Simulation summary

crystal  symmetry  experiment  functional  dimensionless electron–phonon coupling (EPC) strength λ  percentage of the electron-phonon coupling constant λ from the three lowest branches [%]  SC transition temperature (Tc) [K]  anisotropic superconducting transition temperature [K]  electronic specific heat coefficient γ including electron-phonon enhancement [mJ/(K² mol of formula units)]  total density of states at EF (spin up + spin down) [per eV per atom]
YB₄  P4/mbm  Sommerfeld coefficient 1.45 mJ/(mol K²) (tetragonal, single crystal, specific heat)  r2SCAN  0.23  10  0.00  0.00  1.4  0.10